DFT results

At the r2SCAN + SOC level, electrons in monoclinic BO7PZn3 (Cm) shows an absolute Seebeck coefficient S(T = 300 K) at doping level N = 1e+18 cm⁻³ of -389 uV/K, an absolute Seebeck coefficient S(T = 300 K) at doping level N = 1e+19 cm⁻³ of -200 uV/K and an absolute Seebeck coefficient S(T = 300 K) at doping level N = 1e+20 cm⁻³ of -62 uV/K. According to r2SCAN meta-GGA, Ca2MgPd2 (Immm) (remark: metallic, and in good metals electrons carry most of the heat) has an electronic thermal conductivity from the Wiedemann–Franz law at 300 K of 100 W/mK, a Pugh's ductility index (B/G) of 2.27, a compressional wave velocity of 4.47 km s⁻¹, a speed of sound (transverse waves) of 2.36 km s⁻¹, a v_m of 2.63 km s⁻¹, a Debye characteristic temperature of 277 K and a κ_min of 0.64 W/mK. At the r2SCAN meta-GGA level, rhombohedral BBrN2Sr2 (R-3m) shows an energy separation between the two highest valence bands of 0.24 eV. According to r2SCAN+rVV10, Ag2CrV2Te6 (C2/m) has a Cr-projected spin moment magnitude from a calculation with spin-orbit coupling of 3.20 μB, a V-projected spin moment magnitude from a calculation with spin-orbit coupling of 2.03 μB, a Te-projected spin moment magnitude from a calculation with spin-orbit coupling of 0.14 μB and a spin contribution to the total magnetic moment with SOC of 6.81 μB per formula unit. According to r2SCAN meta-GGA, tetragonal Ag4AlGa3Sr2 (P-4m2) has an unsigned quadrupole coupling constant (QCC) of Al of 5.42 MHz and a maximum aluminum nuclear quadrupole resonance (NQR) frequency of 1.63 MHz. According to r2SCAN+rVV10, monoclinic H2KNaS2 (C2/m) has a Bader volume averaged over K sites of 21.2 Å³, a Bader volume averaged over Na sites of 9.8 Å³, a Bader volume averaged over H sites of 6.7 Å³ and a Bader volume averaged over S sites of 34.9 Å³. According to DFT (PBEsol), tetragonal Mg5S4Te (I-4m2) (+2.25% (001) biaxial strain, out-of-plane dimension fixed) has a lowest Γ-point phonon frequency excluding acoustic modes (imaginary reported as negative) of 52.86 1/cm. According to SevenNet-l3i5 (machine-learned potential), rhombohedral C2MgO6Sr (R-3) (+2% (0001) biaxial strain, out-of-plane dimension fixed) has a strain energy of 6.635 meV per atom and an average in-plane normal stress (+ tensile, − compressive) of 4.254 GPa. According to r2SCAN+rVV10 shifted to the HSE06 gap, monoclinic C11H13NO3 (P2_1) has a refractive index at 589 nm in a direction 26° from the a axis of 1.75, a refractive index at 30° from [001] at a wavelength of 589 nm of 1.77 and a refractive index n_b at 589 nm of 1.80. At the r2SCAN+rVV10 level, tetragonal As4Ba4Zr (P4_2/nmc) (300 K) shows a lattice thermal conductivity along the a axis of 1.3 W/mK, a κ_lat (b axis) of 1.3 W/mK and a κ_lat (c axis) of 1.3 W/mK. At the r2SCAN+U+rVV10 level, tetragonal Cs2I5Mn (P4/mmm) shows a principal component of the electric field gradient at the cesium site of 4.04 ×10²¹ V/m², a quadrupole asymmetry parameter for cesium of 0.28, an unsigned quadrupole coupling constant (QCC) of Cs of 0.335 MHz, a maximum cesium nuclear quadrupole resonance (NQR) frequency of 0.071 MHz, a principal component of the electric field gradient at the manganese site of 2.34 ×10²¹ V/m² and a quadrupole asymmetry parameter for manganese of 0.00. At the r2SCAN meta-GGA level, monoclinic AuF4Li (C2/c) shows a static dielectric constant of 4.7. According to r2SCAN+U, the (110) surface of Na2Ca6Mn8Si15H3O42(BO3) (P1) (remark: may be polar) has a surface energy γ of 0.88 J/m². According to r2SCAN+rVV10, cubic inverse perovskite Ba3NSn has a lightness (L*) of 62, an a* of 0.00, a CIELAB yellow-blue coordinate b* of -3 and a metric chroma C*_ab of 3. At the r2SCAN meta-GGA level, a dilute In solute in rhombohedral Hf4N3 (R3m) shows an In solution energy E_sol of 1.61 eV, an enthalpy of solution of In at saturation of 1.95 eV and a change in supercell volume due to one In atom of 3.0 Å³. According to r2SCAN, without spin-orbit coupling, over all directions, wurtzite BrLi (P6_3mc) has an effective mass of electrons of 0.42 m_0.